DFT results

With r2SCAN, harmonic, we obtain for CoNiBe3 [Cmcm] (element: Ni) a min. optical phonon freq. at Γ (DFT-r2SCAN, neg. if imag.) of 163 cm-1, a r2SCAN wavenumber of the highest optical mode at Γ excluding the non-analytical term of 621 cm-1, a DFT (r2SCAN) frequency of the lowest-lying period-doubling lattice mode (imaginary taken as negative) of 131 cm-1, a largest imaginary phonon frequency (r2SCAN, given as negative, 0 if none) of 0 cm-1, a maximum phonon energy ħω_max (r²SCAN) of 622 cm-1 and a ⟨ω$_{ph}$⟩ (r2SCAN) of 395 cm-1.
With r2SCAN+rVV10, harmonic, we obtain for Rb$_3$Ag$_3$Sn$_{14}$Sb$_6$ [Pm$\bar{3}$] (element: Rb) a min. optical phonon freq. at Γ (DFT-r2SCAN, neg. if imag.) of 22 cm-1, a r2SCAN wavenumber of the highest optical mode at Γ excluding the non-analytical term of 179 cm-1, a DFT (r2SCAN) frequency of the lowest-lying period-doubling lattice mode (imaginary taken as negative) of 22 cm-1, a largest imaginary phonon frequency (r2SCAN, given as negative, 0 if none) of 0 cm-1, a maximum phonon energy ħω_max (r²SCAN) of 179 cm-1 and a ⟨ω$_{ph}$⟩ (r2SCAN) of 101 cm-1.
With r2SCAN, harmonic, we obtain for Lu$_3$AlO$_6$ [R$\bar{3}$] a min. optical phonon freq. at Γ (DFT-r2SCAN, neg. if imag.) of 96 cm-1, a r2SCAN wavenumber of the highest optical mode at Γ excluding the non-analytical term of 665 cm-1, a DFT (r2SCAN) frequency of the lowest-lying period-doubling lattice mode (imaginary taken as negative) of 68 cm-1, a largest imaginary phonon frequency (r2SCAN, given as negative, 0 if none) of 0 cm-1, a maximum phonon energy ħω_max (r²SCAN) of 678 cm-1 and a ⟨ω$_{ph}$⟩ (r2SCAN) of 352 cm-1.
Calculations on Li2MgGeO4 [C2/m] with r2SCAN, harmonic yield a min. optical phonon freq. at Γ (DFT-r2SCAN, neg. if imag.) of 109 cm-1, a r2SCAN wavenumber of the highest optical mode at Γ excluding the non-analytical term of 707 cm-1, a DFT (r2SCAN) frequency of the lowest-lying period-doubling lattice mode (imaginary taken as negative) of 94 cm-1, a largest imaginary phonon frequency (r2SCAN, given as negative, 0 if none) of 0 cm-1, a maximum phonon energy ħω_max (r²SCAN) of 779 cm-1 and a ⟨ω$_{ph}$⟩ (r2SCAN) of 413 cm-1.
With r2SCAN+rVV10, harmonic, we obtain for BiGaO$_3$ [Cm] a min. optical phonon freq. at Γ (DFT-r2SCAN, neg. if imag.) of 81 cm-1, a r2SCAN wavenumber of the highest optical mode at Γ excluding the non-analytical term of 656 cm-1, a DFT (r2SCAN) frequency of the lowest-lying period-doubling lattice mode (imaginary taken as negative) of -35 cm-1, a largest imaginary phonon frequency (r2SCAN, given as negative, 0 if none) of -35 cm-1 and a maximum phonon energy ħω_max (r²SCAN) of 735 cm-1.
Calculations on Cs$_2$KAuO [Cmcm] with r2SCAN+rVV10, harmonic yield a min. optical phonon freq. at Γ (DFT-r2SCAN, neg. if imag.) of 12 cm-1, a r2SCAN wavenumber of the highest optical mode at Γ excluding the non-analytical term of 364 cm-1, a DFT (r2SCAN) frequency of the lowest-lying period-doubling lattice mode (imaginary taken as negative) of -20 cm-1, a largest imaginary phonon frequency (r2SCAN, given as negative, 0 if none) of -20 cm-1 and a maximum phonon energy ħω_max (r²SCAN) of 364 cm-1.
With r2SCAN+rVV10, harmonic, we obtain for LiAuCl$_2$ [R$\bar{3}$m] a min. optical phonon freq. at Γ (DFT-r2SCAN, neg. if imag.) of 88 cm-1, a r2SCAN wavenumber of the highest optical mode at Γ excluding the non-analytical term of 345 cm-1, a DFT (r2SCAN) frequency of the lowest-lying period-doubling lattice mode (imaginary taken as negative) of 12 cm-1, a largest imaginary phonon frequency (r2SCAN, given as negative, 0 if none) of 0 cm-1, a maximum phonon energy ħω_max (r²SCAN) of 410 cm-1 and a ⟨ω$_{ph}$⟩ (r2SCAN) of 184 cm-1.
With r2SCAN, harmonic, we obtain for BaAc$_2$PdO$_5$ [P4/mbm] (element: Ba) a min. optical phonon freq. at Γ (DFT-r2SCAN, neg. if imag.) of 57 cm-1, a r2SCAN wavenumber of the highest optical mode at Γ excluding the non-analytical term of 641 cm-1, a DFT (r2SCAN) frequency of the lowest-lying period-doubling lattice mode (imaginary taken as negative) of 24 cm-1, a largest imaginary phonon frequency (r2SCAN, given as negative, 0 if none) of 0 cm-1, a maximum phonon energy ħω_max (r²SCAN) of 642 cm-1 and a ⟨ω$_{ph}$⟩ (r2SCAN) of 243 cm-1.
With r2SCAN, harmonic, we obtain for KNa$_2$B$_3$O$_6$ [C2/c] a min. optical phonon freq. at Γ (DFT-r2SCAN, neg. if imag.) of 72 cm-1, a r2SCAN wavenumber of the highest optical mode at Γ excluding the non-analytical term of 1565 cm-1, a DFT (r2SCAN) frequency of the lowest-lying period-doubling lattice mode (imaginary taken as negative) of 20 cm-1, a largest imaginary phonon frequency (r2SCAN, given as negative, 0 if none) of 0 cm-1, a maximum phonon energy ħω_max (r²SCAN) of 1570 cm-1 and a ⟨ω$_{ph}$⟩ (r2SCAN) of 517 cm-1.
Calculations on orthorhombic perovskite HoTiO$_3$ (element: O) with r2SCAN, harmonic yield a min. optical phonon freq. at Γ (DFT-r2SCAN, neg. if imag.) of 83 cm-1, a r2SCAN wavenumber of the highest optical mode at Γ excluding the non-analytical term of 588 cm-1, a DFT (r2SCAN) frequency of the lowest-lying period-doubling lattice mode (imaginary taken as negative) of 65 cm-1, a largest imaginary phonon frequency (r2SCAN, given as negative, 0 if none) of 0 cm-1, a maximum phonon energy ħω_max (r²SCAN) of 590 cm-1 and a ⟨ω$_{ph}$⟩ (r2SCAN) of 329 cm-1.
Calculations on Ta$_2$O$_3$Cl$_4$ [C2/m] with r2SCAN+D4, harmonic yield a min. optical phonon freq. at Γ (DFT-r2SCAN, neg. if imag.) of 49 cm-1, a r2SCAN wavenumber of the highest optical mode at Γ excluding the non-analytical term of 837 cm-1, a DFT (r2SCAN) frequency of the lowest-lying period-doubling lattice mode (imaginary taken as negative) of 8 cm-1, a largest imaginary phonon frequency (r2SCAN, given as negative, 0 if none) of 0 cm-1, a maximum phonon energy ħω_max (r²SCAN) of 983 cm-1 and a ⟨ω$_{ph}$⟩ (r2SCAN) of 266 cm-1.
With r2SCAN, harmonic, we obtain for cubic Heusler LuPt$_2$In a min. optical phonon freq. at Γ (DFT-r2SCAN, neg. if imag.) of 62 cm-1, a r2SCAN wavenumber of the highest optical mode at Γ excluding the non-analytical term of 141 cm-1, a DFT (r2SCAN) frequency of the lowest-lying period-doubling lattice mode (imaginary taken as negative) of 14 cm-1, a frequency of the strongest phonon instability calculated with r2SCAN (imaginary shown as negative, 0 if no mode is unstable) of -28 cm-1 and a maximum phonon energy ħω_max (r²SCAN) of 159 cm-1.